Calculated properties

crystal & space group & functional & result \\
\hline
1T-TiSSe & - & rev-vdW-DF2 & unit cell volume (3 atoms) 60.53 Å³ \\
BeCd$_2$Se$_2$Te & P3m1 & r²SCAN & unit cell volume 160.8 Å³; number of formula units Z 1 \\